orthorhombic Cs5SbS4F2 (Amm2) was studied in r2SCAN+rVV10, where its conventional cell volume (24 atoms) equals 871.7 Å³ and its volume per atom equals 36.32 Å³.
Within PET-OMAD-S (machine-learned potential), rock-salt cesium chloride (Fm-3m) is found to have a conventional cell volume of 326.9 Å³ and a number of atoms in the cell of 8.